r2SCAN run on Sr₂Pd₉Sn₄ intermetallic [P3̄m1, #164] finished: mean Bader charge (Sr) = 1.40 e, mean Bader charge (Pd) = -0.53 e, mean Bader charge (Sn) = 0.49 e
r²SCAN+rVV10 run on TlBaScCl6 [P-31c] finished: mean Bader charge (Tl) = 0.78 e, mean Bader charge (Ba) = 1.64 e, mean Bader charge (Sc) = 2.02 e, mean Bader charge (Cl) = -0.74 e
r2SCAN run on K₄PdO₄ (potassium palladium oxide) [I4/m, #87] finished: mean Bader charge (K) = 0.82 e, mean Bader charge (Pd) = 1.06 e, mean Bader charge (O) = -1.08 e
r²SCAN+U run on V₃O₃(PO₄)₂ [P2₁/c, #14] finished: mean Bader charge (V) = 2.26 e, mean Bader charge (P) = 3.90 e, mean Bader charge (O) = -1.33 e
r2SCAN run on beta-SrSi2 [I41/amd] finished: mean Bader charge (Sr) = 1.34 e, mean Bader charge (Si) = -0.67 e
r2SCAN run on Pt₄Cu₃Ga₂ intermetallic [C2/m, #12] finished: mean Bader charge (Pt) = -0.65 e, mean Bader charge (Cu) = 0.29 e, mean Bader charge (Ga) = 0.86 e
r²SCAN+rVV10 run on C₈H₈O₄W [Aea2, #41] finished: mean Bader charge (W) = 1.64 e, mean Bader charge (H) = 0.06 e, mean Bader charge (C) = 0.34 e, mean Bader charge (O) = -1.20 e
r2SCAN run on NbPt₆Sn intermetallic [P4/mmm, #123] finished: mean Bader charge (Nb) = 1.75 e, mean Bader charge (Pt) = -0.48 e, mean Bader charge (Sn) = 1.11 e
r2SCAN run on PdCu₆Au intermetallic [P4/mmm, #123] finished: mean Bader charge (Pd) = -0.40 e, mean Bader charge (Cu) = 0.16 e, mean Bader charge (Au) = -0.57 e
r2SCAN run on Ti₂RhZn intermetallic [P4/mmm, #123] finished: mean Bader charge (Ti) = 1.31 e, mean Bader charge (Rh) = -1.63 e, mean Bader charge (Zn) = -0.99 e
r²SCAN+U run on LiCo₂O₄ (lithium cobalt oxide) [P2/m, #10] finished: mean Bader charge (Li) = 0.91 e, mean Bader charge (Co) = 1.59 e, mean Bader charge (O) = -1.02 e
r2SCAN run on erbium sesquisulfide [Pnma, #62] finished: mean Bader charge (Er) = 1.96 e, mean Bader charge (S) = -1.31 e